compound & space group & case & theory & remark & result \\
\hline
Cu$_3$TaS$_3$Te & No. 160 & - & TM & - & orientationally averaged effective hole mass (harmonic average) 0.593 m₀ \\
BaTiO3 & Amm2 & +3.6% shear strain between [001] and [010] & DFT-r2SCAN & doubtful & orientationally averaged effective hole mass (harmonic average) 1.262 m₀ \\
2H delafossite YCuO$_2$ & - & under biaxial strain of +1.2% in the (10$\bar{1}$0) plane & LAK & doubtful & orientationally averaged effective hole mass (harmonic average) 3.926 m₀ \\
tritin tetroxide (Sn$_3$O$_4$) & No. 14 & ε_[001] = -0.75%, uniaxial & r²SCAN+rVV10 & - & orientationally averaged effective hole mass (harmonic average) 2.704 m₀; ΔE vs. the undeformed cell 0.276 meV per atom; axial stress under uniaxial loading (tensile positive) -0.663 GPa \\